NaO in P42/mmc, no. 131; PBEsol; unit cell volume (4 atoms) 64.07 Å³
Ag2CO3 in P21/m; LDA; unit cell volume (Z = 2) 139.3 Å³
Al8P4As3Sb in P3m1, no. 156; r2SCAN; unit cell volume 358.7 Å³; number of formula units Z 1
ZrTiGeSi3 in C2, no. 5; MACE-MPA-0 (machine-learned potential); unit cell volume 188.5 Å³; number of formula units Z 2
Co3FeAl4 in P4/mmm, no. 123; PBEsol; unit cell volume (Z = 1) 90.41 Å³
Mn2IrAl2B2 in Cmmm, no. 65; PBEsol; unit cell volume 143.3 Å³; number of formula units Z 2
Sc2AlN3 in Immm, no. 71; r2SCAN; unit cell volume 125.1 Å³; number of formula units Z 2
ZrO2 in P42/nmc; SevenNet-l3i5 (machine-learned potential); unit cell volume (6 atoms) 70.47 Å³; volume per atom 11.74 Å³
NaCa4(BO3)3 in C2, no. 5; r2SCAN; unit cell volume (Z = 2) 395.1 Å³
anglesite (PbSO4) in Pnma, no. 62; LAK; unit cell volume (24 atoms) 326.9 Å³
Mg7Be15In2Te24 in P1, no. 1; HSEsol; unit cell volume (48 atoms) 1240 Å³; volume per atom 25.84 Å³
zinc-blende CdSe in F-43m; Stillinger-Weber (force field); unit cell volume 221.4 Å³; number of formula units Z 4; volume per atom 27.68 Å³
Mg3Sn2ZnO6 in Pm, no. 6; rVV10; unit cell volume 159.8 Å³; number of atoms in the cell 12
LiPtIn2 in Fm-3m, no. 225; vdW-DF; unit cell volume 308.2 Å³; number of atoms in the cell 16
In2Ge2O7 in P21/c, no. 14; MACE-MPA-0+D3(BJ) (machine-learned potential); unit cell volume 288.5 Å³; number of atoms in the cell 22
brownmillerite Ba2In2O5; r2SCAN; unit cell volume 613.4 Å³; number of atoms in the cell 36
MgAl2O(BO3)2 in P-31c, no. 163; HSE06; unit cell volume 279.1 Å³; number of formula units Z 2; volume per atom 11.63 Å³
Mg3SeTe2 in I-4m2, no. 119; SevenNet-0 (machine-learned potential); unit cell volume (Z = 2) 380.6 Å³
BaPb4S5 in Immm, no. 71; r2SCAN; unit cell volume 558.2 Å³; number of atoms in the cell 20
C6H6I2N2O in P-1, no. 2; r²SCAN+D3(BJ); unit cell volume (34 atoms) 447.5 Å³
RbPN2 in C2/c, no. 15; r2SCAN; unit cell volume (Z = 4) 284.3 Å³
Sc2AuAl2 in P4/mbm, no. 127; r2SCAN; unit cell volume 191.7 Å³; number of formula units Z 2
YBiO4 in C2/c, no. 15; r2SCAN; unit cell volume (Z = 4) 316.5 Å³
Ti2NbP in Cmcm, no. 63; r2SCAN; unit cell volume (Z = 4) 249.0 Å³